Crystal	Symmetry	System	Functional	Band gap of the r2SCAN run from which G0W0 starts [eV]
murdochite-type Ni₆MnO₈	Fm3̄m, #225	start: r²SCAN	DFT (r2SCAN)	1.91